Computed values

At the HSE06 level, hexagonal SrPtO3 (strontium platinum oxide) (space group No. 194) shows a total spin moment per formula unit of 0.00 μB.

According to TM, RuRhFe2P4 (space group Pm) has a total spin moment of 0.49 μB/formula unit.

According to r2SCAN, orthorhombic Rb2Au3Tl intermetallic (space group No. 51) has a net moment of 0.00 μB per formula unit.

According to PBE+U, hexagonal Mn3CrGeO7 (space group No. 173) (remark: another spin order may be lower) has a net moment per formula unit of 17.00 μB.

At the revPBE level, orthorhombic CeSi (cerium silicide) (space group No. 62) shows a magnetic moment per formula unit of 0.95 μB.

At the PBE level, tetragonal Os2AlB2 (osmium aluminum boride) (space group No. 139) shows a magnetic moment of 0.00 μB per formula unit.

According to r2SCAN+U, triclinic Bi5V3O15 (bismuth vanadium oxide) (space group No. 1) has a total spin moment of 0.00 μB per formula unit.

According to r2SCAN+rVV10, monoclinic In2Sn17 intermetallic (space group No. 5) has a net moment per formula unit of 0.00 μB.

According to PBE, C14 Laves phase ZrRe2 has a total spin moment of 0.00 μB/formula unit.

At the PBEsol level, tetragonal Sr2VInAl2S8 (space group No. 111) (remark: another spin order may be lower) shows a total spin moment of 2.00 μB per formula unit.

At the LDA level, ReAgF6 (space group R-3) shows a total magnetic moment of 2.0 μB/formula unit.

According to r2SCAN, rhombohedral Li2CaNiO3 (lithium calcium nickel oxide) (space group No. 160) (remark: the magnetic order is undecided) has a net magnetic moment per formula unit of 2.00 μB.

According to r2SCAN, monoclinic IrBe3 intermetallic (space group No. 12) has a total magnetic moment of 0.00 μB/formula unit.

At the r2SCAN+rVV10 level, monoclinic Ba2SiSe4 (space group No. 11) shows a net magnetic moment per formula unit of 0.00 μB.

At the r2SCAN level, dolomite-type CaSn(BO3)2 shows a magnetic moment of 0.00 μB/formula unit.

At the PBEsol level, RhNiAg4 (space group Pmmm) (remark: another spin order may be lower) shows a net magnetic moment of 0.52 μB/formula unit.

According to r2SCAN, cubic NaScIn2F6 (sodium scandium indium fluoride) (space group No. 225) has a total magnetic moment per formula unit of 0.00 μB.

According to HSE03, MgFeO2 (space group R-3m) (remark: another spin order may be lower) has a magnetic moment of 4.0 μB/formula unit.

According to r2SCAN+U+rVV10, trigonal NiFe2Br6Cl2 (space group No. 147) has a magnetic moment of 8.00 μB per formula unit.

According to r2SCAN, beta-PdZn (space group No. 123) has a total spin moment per formula unit of 0.00 μB.

According to r2SCAN+rVV10, RuCo2Ni2Al5 (space group Amm2) (remark: another spin order may be lower) has a magnetic moment per formula unit of 1.46 μB.

According to r2SCAN, cubic VGe (vanadium germanide) (space group No. 198) has a total magnetic moment of 0.00 μB/formula unit.

At the LDA level, trigonal CoPtCu4 intermetallic (space group No. 164) (remark: another spin order may be lower) shows a total spin moment of 1.48 μB per formula unit.

According to MS2, rhombohedral LiFeTi2O6 (lithium iron titanium oxide) (space group No. 146) (remark: not the ground state) has a net moment of 5.0 μB/formula unit.

At the r2SCAN+rVV10 level, trigonal Sb8O11 (space group No. 156) shows a net magnetic moment of 0.00 μB per formula unit.

According to r2SCAN, Li4Zn2Al4Si5 (space group I-4) has a magnetic moment of 0.00 μB per formula unit.

At the r2SCAN+rVV10 level, orthorhombic CsLi4Cl5 (cesium lithium chloride) (space group No. 36) shows a magnetic moment of 0.00 μB per formula unit.

At the r2SCAN level, monoclinic V3Ni10Ga intermetallic (space group No. 12) (remark: the magnetic order is undecided) shows a total spin moment per formula unit of 0.00 μB.

According to PBEsol, hexagonal BeMnN2 (beryllium manganese nitride) (space group No. 194) (remark: another spin order may be lower) has a magnetic moment of 1.00 μB/formula unit.

According to r2SCAN, cubic Ir2Cd3 intermetallic (space group No. 213) has a magnetic moment of 0.00 μB per formula unit.

According to r2SCAN+rVV10, Cu2MgSnTe4 (space group I-42m) has a total spin moment of 0.00 μB per formula unit.

At the HSE06 level, tetragonal ZnSi3P2 (space group No. 119) shows a total spin moment per formula unit of 0.00 μB.